Simulation summary

Task: estimate the r2SCAN+rVV10 result for BaAsSe3 [P21/c] (at 300 K).
Answer: lattice thermal conductivity along the a axis within a single 100 nm grain 0.63 W/m-K, grain-interior phonon thermal conductivity parallel to b at 100 nm grain size 0.60 W/m-K and intragrain lattice thermal conductivity along c for a grain size of 100 nm 0.82 W/m-K

Task: estimate the r²SCAN result for CuCrGeS4 [Imma] (at 600 K).
Answer: lattice thermal conductivity along the a axis within a single 100 nm grain 2.6 W/m-K, grain-interior phonon thermal conductivity parallel to b at 100 nm grain size 2.5 W/m-K and intragrain lattice thermal conductivity along c for a grain size of 100 nm 2.5 W/m-K

Task: estimate the r2SCAN+rVV10 result for Mo2TeSe3 [P-6m2, hexagonal] (temperature: 300 K).
Answer: lattice thermal conductivity along the a axis within a single 100 nm grain 18 W/m-K, grain-interior phonon thermal conductivity parallel to b at 100 nm grain size 18 W/m-K and intragrain lattice thermal conductivity along c for a grain size of 100 nm 0.39 W/m-K

Task: estimate the r²SCAN result for calcium orthogermanate [P21/c, monoclinic] (temperature: 300 K).
Answer: lattice thermal conductivity along the a axis within a single 100 nm grain 1.8 W/m-K, grain-interior phonon thermal conductivity parallel to b at 100 nm grain size 2.3 W/m-K and intragrain lattice thermal conductivity along c for a grain size of 100 nm 1.9 W/m-K

Q: What does r²SCAN give for BaCu(CO3)F2 [Pbcm, orthorhombic] (temperature: 300 K)?
A: The lattice thermal conductivity along the a axis within a single 100 nm grain is 1.1 W/m-K, the grain-interior phonon thermal conductivity parallel to b at 100 nm grain size is 1.5 W/m-K and the intragrain lattice thermal conductivity along c for a grain size of 100 nm is 1.3 W/m-K.

Q: What does r2SCAN+U give for Zn2Cr3O8 [P63mc] (at 300 K)?
A: The lattice thermal conductivity along the a axis within a single 100 nm grain is 5.9 W/m-K, the grain-interior phonon thermal conductivity parallel to b at 100 nm grain size is 5.9 W/m-K and the intragrain lattice thermal conductivity along c for a grain size of 100 nm is 3.3 W/m-K.

Q: What does r²SCAN give for PdIr2F9 [P321, trigonal] (temperature: 300 K)?
A: The lattice thermal conductivity along the a axis within a single 100 nm grain is 2.3 W/m-K, the grain-interior phonon thermal conductivity parallel to b at 100 nm grain size is 2.3 W/m-K and the intragrain lattice thermal conductivity along c for a grain size of 100 nm is 3.9 W/m-K.

Task: estimate the r²SCAN result for CaAg2ZnF8 [P-1, triclinic] (temperature: 300 K).
Answer: lattice thermal conductivity along the a axis within a single 100 nm grain 1.6 W/m-K, grain-interior phonon thermal conductivity parallel to b at 100 nm grain size 1.5 W/m-K and intragrain lattice thermal conductivity along c for a grain size of 100 nm 1.6 W/m-K

Q: What does r²SCAN give for magnesium germanium nitride [Cm, monoclinic] (temperature: 300 K)?
A: The lattice thermal conductivity along the a axis within a single 100 nm grain is 22 W/m-K, the grain-interior phonon thermal conductivity parallel to b at 100 nm grain size is 39 W/m-K and the intragrain lattice thermal conductivity along c for a grain size of 100 nm is 18 W/m-K.

Task: estimate the r2SCAN+U result for MgFeScO4 [Imma, orthorhombic] (temperature: 600 K).
Answer: lattice thermal conductivity along the a axis within a single 100 nm grain 6.5 W/m-K, grain-interior phonon thermal conductivity parallel to b at 100 nm grain size 7.9 W/m-K and intragrain lattice thermal conductivity along c for a grain size of 100 nm 6.5 W/m-K

Q: What does r²SCAN give for Na2Mg(SeO4)2·2H2O [P-1, triclinic] (temperature: 300 K)?
A: The lattice thermal conductivity along the a axis within a single 100 nm grain is 2.0 W/m-K, the grain-interior phonon thermal conductivity parallel to b at 100 nm grain size is 1.7 W/m-K and the intragrain lattice thermal conductivity along c for a grain size of 100 nm is 1.2 W/m-K.

Q: What does r2SCAN+rVV10 give for TlTbSe2 [R-3m, rhombohedral] (temperature: 600 K)?
A: The lattice thermal conductivity along the a axis within a single 100 nm grain is 0.72 W/m-K, the grain-interior phonon thermal conductivity parallel to b at 100 nm grain size is 0.72 W/m-K and the intragrain lattice thermal conductivity along c for a grain size of 100 nm is 0.47 W/m-K.

Q: What does r²SCAN give for olivine-type Mn2SiS4 [Pnma] (at 600 K)?
A: The lattice thermal conductivity along the a axis within a single 100 nm grain is 0.85 W/m-K, the grain-interior phonon thermal conductivity parallel to b at 100 nm grain size is 1.1 W/m-K and the intragrain lattice thermal conductivity along c for a grain size of 100 nm is 1.4 W/m-K.

Task: estimate the r2SCAN+U result for aeschynite-type YCrWO6 (temperature: 600 K).
Answer: lattice thermal conductivity along the a axis within a single 100 nm grain 2.6 W/m-K, grain-interior phonon thermal conductivity parallel to b at 100 nm grain size 3.0 W/m-K and intragrain lattice thermal conductivity along c for a grain size of 100 nm 3.9 W/m-K

Q: What does r2SCAN+rVV10 give for Rb2PtSe2 [Immm, orthorhombic] (temperature: 300 K)?
A: The lattice thermal conductivity along the a axis within a single 100 nm grain is 3.8 W/m-K, the grain-interior phonon thermal conductivity parallel to b at 100 nm grain size is 0.97 W/m-K and the intragrain lattice thermal conductivity along c for a grain size of 100 nm is 1.1 W/m-K.

Q: What does r²SCAN give for La2N2S [C2/c, monoclinic] (temperature: 300 K)?
A: The lattice thermal conductivity along the a axis within a single 100 nm grain is 2.0 W/m-K, the grain-interior phonon thermal conductivity parallel to b at 100 nm grain size is 2.6 W/m-K and the intragrain lattice thermal conductivity along c for a grain size of 100 nm is 2.5 W/m-K.